First-principles data

Crystal, Space group, Functional, Result
3R delafossite YCuO2, -, r2SCAN+rVV10, unit cell volume (hexagonal axes) 182.2 Å³; number of formula units Z 3
tetragonal NaLiBaSnO4, "I-4, #82", DFT (PBEsol), unit cell volume 234.9 Å³; number of atoms in the cell 16; volume per atom 14.68 Å³